[r²SCAN] LuAlF6 (space group P4_2/mcm): volume of the unit cell = 174.4 Å³, number of formula units Z = 2
[PET-OMAD-S (machine-learned potential)] ordered MgSiP1.5As0.5 (space group C2): volume of the unit cell = 341.0 Å³, number of atoms in the cell = 16
[r²SCAN] UPt4Ge12 (space group Im-3): volume of the unit cell (34 atoms) = 641.9 Å³, volume per atom = 18.88 Å³
[LDA] HfPdCuSn (space group F-43m): volume of the unit cell (Z = 4) = 259.5 Å³
[SevenNet-l3i5 (machine-learned potential)] Co2NiGa (space group P4/mmm): volume of the unit cell = 46.25 Å³, number of atoms in the cell = 4
[r²SCAN] TaSi (space group Pnma): volume of the unit cell (Z = 16) = 493.4 Å³
[r²SCAN] Ca2Pd2Cu (space group Immm): volume of the unit cell (10 atoms) = 205.4 Å³
[r²SCAN] TaMoC2 (space group Imm2): volume of the unit cell = 87.61 Å³, number of atoms in the cell = 8
[PET-OMat-S (machine-learned potential)] GdCo2Si2 (space group I4/mmm): volume of the unit cell = 149.1 Å³, number of formula units Z = 2
[PBE] Hf2Nb (space group P-3m1): volume of the unit cell (Z = 2) = 127.7 Å³
[MACE-MPA-0 (machine-learned potential)] RbK4AuAs2 (space group R-3m): volume of the unit cell (hexagonal axes, 24 atoms) = 796.7 Å³, volume per atom = 33.20 Å³
[PBE] HfTi2Si3C6 (space group P31m): volume of the unit cell = 147.0 Å³, number of atoms in the cell = 12, volume per atom = 12.25 Å³
[MACE-MPA-0 (machine-learned potential)] ordered RbKSe0.75S0.25 (space group Pm): volume of the unit cell (12 atoms) = 430.8 Å³
[r²SCAN] LaCuSiN (space group P4/nmm): volume of the unit cell = 126.3 Å³, number of atoms in the cell = 8, volume per atom = 15.79 Å³
[PBEsol] Ti2Fe7 (space group Fmmm): volume of the unit cell = 426.9 Å³, number of atoms in the cell = 36
[r²SCAN] CaAc2RhO6 (space group P2_1/c): volume of the unit cell (Z = 2) = 284.8 Å³
[PBE+D3(BJ)] SrIBr (space group P4/nmm): volume of the unit cell (6 atoms) = 223.9 Å³, volume per atom = 37.32 Å³
[r²SCAN] La3NiIn11 (space group P4/mmm): volume of the unit cell (15 atoms) = 382.0 Å³, volume per atom = 25.47 Å³
[PBEsol] Sb2PAs (space group P-4m2): volume of the unit cell (Z = 1) = 110.6 Å³, volume per atom = 27.65 Å³
[B3LYP] Cs2NaAlF6 (space group Fm-3m): volume of the unit cell (40 atoms) = 669.4 Å³
[r²SCAN] V3Ru4Ge (space group Pmmm): volume of the unit cell (Z = 1) = 107.3 Å³, volume per atom = 13.41 Å³
[r²SCAN] PrMn2As3O12 (space group P3): volume of the unit cell (Z = 1) = 202.0 Å³
[r2SCAN+SOC] Mo5Ir (space group Cmmm): volume of the unit cell = 185.9 Å³, number of atoms in the cell = 12
[rSCAN] In2AlN3 (space group I-4m2): volume of the unit cell = 163.2 Å³, number of formula units Z = 2
[r²SCAN] V2Se3 (space group R-3c) (remark: not the ground state; doubtful): volume of the unit cell (hexagonal axes) = 554.8 Å³, number of formula units Z = 6
[PET-OMat-S+D3(BJ) (machine-learned potential)] TaNbP2 (space group Imm2): volume of the unit cell = 124.4 Å³, number of formula units Z = 2
[LDA] NiCu (space group C2/m): volume of the unit cell (8 atoms) = 83.54 Å³, volume per atom = 10.44 Å³
[r2SCAN+rVV10] Sr3Ga2Se6 (space group C2/c): volume of the unit cell = 1212 Å³, number of formula units Z = 4
[HSE06] CoMnFe2O6 (space group R3): volume of the unit cell (hexagonal axes, 30 atoms) = 293.1 Å³, volume per atom = 9.770 Å³
[r²SCAN] ordered Rb0.25Na0.5Li0.25H (space group Cmcm): volume of the unit cell = 498.2 Å³, number of atoms in the cell = 32
[r2SCAN+rVV10] PbZnO2 (space group P4mm): volume of the unit cell (Z = 1) = 64.39 Å³
[PBE+D3(BJ)] ordered W0.5Mo0.5S1.5Se0.5 (space group P3m1): volume of the unit cell = 107.5 Å³, number of atoms in the cell = 6